In$_{4}$GeS$_{3}$ (Pmmn), (100)-oriented surface, 8.3 Å film by r2SCAN -> ⟨d$_{NN}$⟩ 2.607 Å, vertical distance between the film's topmost and bottommost nuclei 6.029 Å, shortest interatomic contact 2.524 Å